First-principles data

1. NaLi2BP2O8 in P-1: DFT-r2SCAN strongest infrared line 1029 cm-1, strongest infrared line's intensity 1997 km/mol, total infrared intensity 9420 km/mol, highest polar longitudinal frequency 1286 cm-1
2. Cu6TaVS8 in P-4m2: DFT-r2SCAN strongest infrared line 415 cm-1, strongest infrared line's intensity 327 km/mol, total infrared intensity 942 km/mol, highest polar longitudinal frequency 459 cm-1